Simulation summary

Formula & Symmetry & Theory & Result \\
\hline
orthorhombic aluminium oxyhydroxide & Pmn21, No. 31 & r2SCAN & cell volume 56.40 Å³; number of formula units Z 2; volume per atom 7.050 Å³ \\
cubic NbHfSrBaO6 & F-43m, No. 216 & r2SCAN & volume of the conventional unit cell (40 atoms) 552.3 Å³ \\